DFT results

Calculations on beta-tungsten trioxide (space group Pbcn) with GGA-PBEsol yield a cell volume of 437.8 Å³ and a number of formula units Z of 8.